formula & space group & method & result \\
\hline
Sr2GaBiAs & P21/m & r2SCAN+rVV10 & average Bader volume per Sr atom 21.7 Å3; average Bader volume per Ga atom 26.0 Å3; average Bader volume per Bi atom 51.1 Å3; average Bader volume per As atom 38.9 Å3 \\
monoclinic Sr$_2$Ca$_2$Pd$_3$ & No. 12 & r2SCAN & average Bader volume per Sr atom 22.1 Å3; average Bader volume per Ca atom 15.9 Å3; average Bader volume per Pd atom 37.7 Å3 \\
C2H2O4 & P21/c & r2SCAN+rVV10 & average Bader volume per C atom 4.2 Å3; average Bader volume per H atom 1.3 Å3; average Bader volume per O atom 15.1 Å3 \\
orthorhombic Ce$_2$Ru$_3$Ge$_5$ & No. 72 & r2SCAN & average Bader volume per Ce atom 19.7 Å3; average Bader volume per Ru atom 19.0 Å3; average Bader volume per Ge atom 17.1 Å3 \\